{"compound": "C:H glass (47 at.% H, 1.947 g/cm3)", "method": "r2SCAN+rVV10", "remark": "a learned potential made the glass; the glass is under strong stress; this method failed its lab check; its conductivities tend to be low", "thermal conductivity at 100 K from Allen-Feldman theory [W m⁻¹ K⁻¹]": 0.379, "thermal conductivity at 150 K from Allen-Feldman theory [W m⁻¹ K⁻¹]": 0.603, "thermal conductivity at 200 K from Allen-Feldman theory [W m⁻¹ K⁻¹]": 0.793, "thermal conductivity at 250 K from Allen-Feldman theory [W m⁻¹ K⁻¹]": 0.952, "thermal conductivity at 400 K from Allen-Feldman theory [W m⁻¹ K⁻¹]": 1.29, "thermal conductivity at 500 K from Allen-Feldman theory [W m⁻¹ K⁻¹]": 1.43}
{"compound": "germanium-antimony-selenium glass (38 at.% Ge, 19 at.% Sb and 43 at.% Se)", "method": "r2SCAN+rVV10", "remark": "a learned potential made the glass; this method failed its lab check; its conductivities tend to be low", "thermal conductivity at 600 K from Allen-Feldman theory [W m⁻¹ K⁻¹]": 0.175}
{"compound": "amorphous Ge36As18Te46", "method": "r2SCAN+rVV10", "remark": "a learned potential made the glass; this method failed its lab check; its conductivities tend to be low", "thermal conductivity at 600 K from Allen-Feldman theory [W m⁻¹ K⁻¹]": 0.153}
{"compound": "silicon-antimony-tellurium-selenium glass (8 at.% Si, 59 at.% Sb, 28 at.% Te and 5 at.% Se)", "method": "r2SCAN+rVV10", "remark": "a learned potential made the glass; this method failed its lab check; its conductivities tend to be low", "thermal conductivity at 600 K from Allen-Feldman theory [W m⁻¹ K⁻¹]": 0.148}
{"compound": "germanium-antimony-selenium-sulfur glass (35 at.% Ge, 31 at.% Sb, 25 at.% Se and 9 at.% S)", "method": "r2SCAN+rVV10", "remark": "a learned potential made the glass; this method failed its lab check; its conductivities tend to be low", "thermal conductivity at 600 K from Allen-Feldman theory [W m⁻¹ K⁻¹]": 0.176}
{"compound": "germanium-tellurium-selenium glass (35 at.% Ge, 35 at.% Te and 30 at.% Se)", "method": "r2SCAN+rVV10", "remark": "a learned potential made the glass; this method failed its lab check; its conductivities tend to be low", "thermal conductivity at 600 K from Allen-Feldman theory [W m⁻¹ K⁻¹]": 0.140}
{"compound": "Hf₂₀.₃Lu₁₅.₈Si₄.₅O₃₁.₅N₂₇.₉ glass", "method": "r2SCAN+rVV10", "remark": "a learned potential made the glass; this method failed its lab check; its conductivities tend to be low", "thermal conductivity at 600 K from Allen-Feldman theory [W m⁻¹ K⁻¹]": 0.806}
{"compound": "Al-Y-Sr-O glass (cation ratio Al:Y:Sr = 54:32:14)", "method": "r2SCAN+rVV10", "remark": "a learned potential made the glass; this method failed its lab check; its conductivities tend to be low", "thermal conductivity at 100 K from Allen-Feldman theory [W m⁻¹ K⁻¹]": 0.421, "thermal conductivity at 150 K from Allen-Feldman theory [W m⁻¹ K⁻¹]": 0.590, "thermal conductivity at 200 K from Allen-Feldman theory [W m⁻¹ K⁻¹]": 0.711, "thermal conductivity at 250 K from Allen-Feldman theory [W m⁻¹ K⁻¹]": 0.796, "thermal conductivity at 400 K from Allen-Feldman theory [W m⁻¹ K⁻¹]": 0.935, "thermal conductivity at 500 K from Allen-Feldman theory [W m⁻¹ K⁻¹]": 0.978}
{"compound": "Hf-Y-O glass (cation ratio Hf:Y = 54:46)", "method": "r2SCAN+rVV10", "remark": "a learned potential made the glass; this method failed its lab check; its conductivities tend to be low", "thermal conductivity at 100 K from Allen-Feldman theory [W m⁻¹ K⁻¹]": 0.443, "thermal conductivity at 150 K from Allen-Feldman theory [W m⁻¹ K⁻¹]": 0.609, "thermal conductivity at 200 K from Allen-Feldman theory [W m⁻¹ K⁻¹]": 0.728, "thermal conductivity at 250 K from Allen-Feldman theory [W m⁻¹ K⁻¹]": 0.811, "thermal conductivity at 400 K from Allen-Feldman theory [W m⁻¹ K⁻¹]": 0.938, "thermal conductivity at 500 K from Allen-Feldman theory [W m⁻¹ K⁻¹]": 0.976}
{"compound": "amorphous Hf80Y11Ti9 oxide", "method": "r2SCAN+rVV10", "remark": "a learned potential made the glass; this method failed its lab check; its conductivities tend to be low", "thermal conductivity at 600 K from Allen-Feldman theory [W m⁻¹ K⁻¹]": 0.996}
{"compound": "Al-Ti-Hf-O glass (cation ratio Al:Ti:Hf = 43:36:21)", "method": "r2SCAN+rVV10", "remark": "a learned potential made the glass; this method failed its lab check; its conductivities tend to be low", "thermal conductivity at 600 K from Allen-Feldman theory [W m⁻¹ K⁻¹]": 1.36}
{"compound": "Zr-Ta-Hf-O glass (cation ratio Zr:Ta:Hf = 54:27:19)", "method": "r2SCAN+rVV10", "remark": "a learned potential made the glass; this method failed its lab check; its conductivities tend to be low", "thermal conductivity at 600 K from Allen-Feldman theory [W m⁻¹ K⁻¹]": 1.07}